First-principles data

AuHf₄N₃ in P6₃/mmc, no. 194 by r2SCAN meta-GGA -> average partial charge on gold by Bader partitioning -1.50 e, average partial charge on hafnium by Bader partitioning 1.89 e, average partial charge on nitrogen by Bader partitioning -2.02 e
Tb₄Ir₇Ge₆ in Im3̄m, no. 229 by r2SCAN meta-GGA -> average partial charge on terbium by Bader partitioning 1.69 e, average partial charge on iridium by Bader partitioning -0.95 e, average partial charge on germanium by Bader partitioning -0.02 e
CrFeCo₁₄ in P4/mmm, no. 123 by r2SCAN meta-GGA -> average partial charge on chromium by Bader partitioning 0.70 e, average partial charge on iron by Bader partitioning 0.34 e, average partial charge on cobalt by Bader partitioning -0.07 e
SrMg₂AuGa in I4mm, no. 107 by r2SCAN meta-GGA -> average partial charge on strontium by Bader partitioning 1.39 e, average partial charge on magnesium by Bader partitioning 1.39 e, average partial charge on gold by Bader partitioning -2.33 e, average partial charge on gallium by Bader partitioning -1.83 e